DFT results

| Compound | Space group | Case | Method | AIMD crystal volume at 1300 K [Å³/atom] |
|---|---|---|---|---|
| PtLi2Sb | F-43m | temperature: 1300, phases: crystal | r2SCAN+rVV10 | 16.99 |